First-principles data

compound & space group & functional & energy difference ΔE with respect to the F$\bar{4}$3m ordered configuration [meV per atom] \\
\hline
HfFeRhIn & P4$_2$/mmc & MACE-MPA-0 (machine-learned potential) & 15.60 \\